Crystal	Space group	System	Method	Remark	Energy of cleavage [J/m²]
monoclinic HfZrTa2Se8	C2/m	ultrathin sheet, 2-layer slab	rVV10	-	0.47
ZrPt2Se5Te	Cm	sheet, 2 layers	rVV10	-	0.43
rhombohedral Lu2CCl2	R-3m	ultrathin sheet, 2-layer slab	r2SCAN+D3(BJ)	-	0.27
rhombohedral GeI2	R-3m	ultrathin sheet, 1L	r2SCAN+rVV10	-	0.22
TiSnSe4	P2/c	sheet, 2 layers	r2SCAN+D3(BJ)	-	0.35
monoclinic MgCdI4	P2/m	ultrathin sheet, 2-layer slab	HSE06+D3	-	0.14
hexagonal Co2AsTe2	P63/mmc	ultrathin sheet, 2-layer slab	r2SCAN+D3(BJ)	doubtful	0.51
monoclinic Sb4S2SeTe3	Cm	ultrathin sheet, 1L	PET-OMat-S+D3(BJ) (machine-learned potential)	doubtful	0.40